intermetallic Ta4Nb4Mo (space group I4/mmm) was studied in r2SCAN meta-GGA, where its density equals 12.43 g/cm^3, its E_hull (compound itself excluded from the hull) equals 6 meV/atom, its atomization energy per atom equals 7.03 eV/atom and its N(EF) equals 1.13 per eV per atom. thallium antimonide (space group C2/m) was studied in r²SCAN+rVV10, where its density equals 8.60 g/cm^3, its E_hull (compound itself excluded from the hull) equals 31 meV/atom, its atomization energy per atom equals 2.57 eV/atom and its N(EF) equals 0.30 per eV per atom. Within r2SCAN meta-GGA, Ba3SeO6 (space group C2/m) is found to have a density of 6.15 g/cm^3, an E_hull (compound itself excluded from the hull) of 2 meV/atom and an atomization energy per atom of 4.79 eV/atom. intermetallic MgTi2V (space group P4/mmm) was studied in r2SCAN meta-GGA, where its density equals 3.99 g/cm^3. Within r2SCAN meta-GGA, ThAl3C3 (thorium aluminum carbide) (space group P63/mmc) is found to have a density of 6.30 g/cm^3, an E_hull (compound itself excluded from the hull) of 27 meV/atom, an atomization energy per atom of 5.98 eV/atom and a N(EF) of 0.21 per eV per atom. Within r²SCAN+U, Sr2NbMoO6 (strontium niobium molybdenum oxide) (space group C2/m) is found to have a density of 5.82 g/cm^3 and an E_hull (compound itself excluded from the hull) of -53 meV/atom. amorphous Ge19Te74S7 was studied in r²SCAN+rVV10 (remark: a learned potential made the glass), where its density equals 5.24 g/cm^3. amorphous Sn0.76Mg0.18Ga0.06O1.79 was studied in r²SCAN+rVV10 (remark: a learned potential made the glass), where its density equals 6.069 g/cm^3, its Young's modulus equals 133.528 GPa, its mean cationic coordination number ⟨CN⟩ equals 5.657, its mean bond length ⟨d⟩ equals 2.058 Å and its formation energy equals -1.922 eV/atom. Ca2LaMn2FeO9 (space group P-3c1) was studied in r²SCAN+U, where its density equals 5.32 g/cm^3 and its E_hull (compound itself excluded from the hull) equals 7 meV/atom. Within r2SCAN meta-GGA, ScZr2N4 (space group I-42d) is found to have a density of 6.18 g/cm^3, an atomization energy per atom of 6.50 eV/atom and a N(EF) of 0.41 per eV per atom. In experiments on Si (Fd-3m), the density is 2.33 g/cm³ (bulk). In experiments on Si (Si-IV (2H, hexagonal diamond, lonsdaleite), P63/mmc), c = 6.34 Å (film, epitaxial on wurtzite GaP, X-ray diffraction). hcp silicon was studied in r²SCAN+rVV10, where its density equals 3.421 g/cm^3, its ⟨dNN⟩ equals 2.617 Å, its a-axis length equals 2.617 Å, its unit-cell edge length c equals 4.596 Å and its minimum nearest-neighbour distance for Si equals 2.617 Å. CuTi5S10 (copper titanium sulfide) (space group P-1) was studied in r2SCAN meta-GGA, where its density equals 3.51 g/cm^3, its E_hull (compound itself excluded from the hull) equals 18 meV/atom, its atomization energy per atom equals 4.98 eV/atom and its N(EF) equals 0.37 per eV per atom. Ba4InO (barium indium oxide) (space group Cmcm) was studied in r²SCAN+rVV10 (remark: elastically unstable), where its density equals 5.16 g/cm^3. Within r²SCAN+rVV10, LiBi3 (space group P4/mmm) is found to have a density of 9.20 g/cm^3, an E_hull (compound itself excluded from the hull) of 44 meV/atom, an atomization energy per atom of 2.48 eV/atom and a N(EF) of 0.43 per eV per atom. Within r²SCAN+rVV10, amorphous Zr0.38La0.29Hf0.19Nb0.14O1.925 (remark: a learned potential made the glass) is found to have a density of 6.41 g/cm^3. FeIrP (space group F-43m) was studied in r2SCAN meta-GGA (remark: elastically unstable), where its density equals 11.6 g/cm^3. Within r2SCAN meta-GGA, intermetallic MgIrRhAl (space group F-43m) (+1% biaxial strain in the (001) plane) is found to have a density of 10.26 g/cm^3, a ⟨dNN⟩ of 2.631 Å, a shortest Rh–neighbor distance in the first coordination shell of 2.631 Å, a maximum first-shell bond length around rhodium of 2.631 Å and a strain component in the direction normal to (001) of -0.688 %. Ti3Co20B6 (titanium cobalt boride) (space group Fm-3m) was studied in r2SCAN meta-GGA, where its density equals 8.05 g/cm^3, its atomization energy per atom equals 5.29 eV/atom and its N(EF) equals 0.58 per eV per atom. Within r²SCAN+rVV10, amorphous Al75Si16Y9 oxynitride with 39% N (remark: a learned potential made the glass) is found to have a density of 3.286 g/cm^3, a Young's modulus of 173.904 GPa, a mean cationic coordination number ⟨CN⟩ of 4.388, a mean bond length ⟨d⟩ of 1.886 Å and a formation energy of -2.447 eV/atom. Within r2SCAN meta-GGA, intermetallic TiIrIn (space group C2/m) (remark: elastically unstable) is found to have a density of 10.4 g/cm^3. ScRh3Ge2 (scandium rhodium germanide) (space group P-3m1) was studied in r2SCAN meta-GGA, where its density equals 9.24 g/cm^3, its E_hull (compound itself excluded from the hull) equals 77 meV/atom, its atomization energy per atom equals 5.45 eV/atom and its N(EF) equals 0.55 per eV per atom. Within r2SCAN meta-GGA, intermetallic Ti7Rh (space group Immm) is found to have a density of 5.50 g/cm^3. intermetallic ZrNbCu (space group P4/nmm) was studied in r2SCAN meta-GGA, where its density equals 7.83 g/cm^3, its E_hull (compound itself excluded from the hull) equals 33 meV/atom, its atomization energy per atom equals 5.40 eV/atom and its N(EF) equals 0.84 per eV per atom. Within r²SCAN+rVV10, Li2SrBr4 (lithium strontium bromide) (space group C2/m) is found to have a density of 3.36 g/cm^3, an E_hull (compound itself excluded from the hull) of 53 meV/atom and an atomization energy per atom of 3.57 eV/atom. Within r²SCAN+U, NiOsO4 (nickel osmium oxide) (space group Cmmm) is found to have a density of 8.26 g/cm^3 and an E_hull (compound itself excluded from the hull) of -4 meV/atom. Within GGA-PBEsol, MgAuZn2Ge (magnesium gold zinc germanide) (space group I4mm) is found to have a density of 8.085 g/cm^3, a ⟨dNN⟩ of 2.588 Å, an a-axis length of 3.816 Å, a unit-cell edge length c of 11.98 Å and an average Mg-site bond length (16 nearest neighbors) of 3.269 Å. Experiment gives Mo3B2 (P4/mbm) a density of 9.08 g/cm³ (X-ray density from lattice constants). Within r2SCAN meta-GGA, Mo3B2 (molybdenum boride) (space group P4/mbm) is found to have a density of 9.05 g/cm^3, an E_hull (compound itself excluded from the hull) of 21 meV/atom, an atomization energy per atom of 6.25 eV/atom and a N(EF) of 0.47 per eV per atom. Sr4BiO7 (strontium bismuth oxide) (space group P21) was studied in r2SCAN meta-GGA, where its density equals 5.75 g/cm^3, its E_hull (compound itself excluded from the hull) equals 52 meV/atom and its atomization energy per atom equals 4.78 eV/atom. Within rev-vdW-DF2, Mg2Ga2Se4S (space group P-3m1) is found to have a density of 4.31 g/cm^3 and an E_hull (compound itself excluded from the hull) of 24 meV/atom. NiCoAs2S2 (space group P21) was studied in r2SCAN meta-GGA, where its density equals 6.16 g/cm^3, its E_hull (compound itself excluded from the hull) equals 14 meV/atom, its atomization energy per atom equals 3.92 eV/atom and its N(EF) equals 0.21 per eV per atom. GdAu3O6 (gadolinium gold oxide) (space group R-3) was studied in r2SCAN meta-GGA, where its density equals 10.69 g/cm^3, its E_hull (compound itself excluded from the hull) equals 84 meV/atom and its atomization energy per atom equals 4.15 eV/atom. Within r²SCAN+rVV10, amorphous Si0.33S0.67 (remark: a learned potential made the glass) is found to have a density of 1.76 g/cm^3.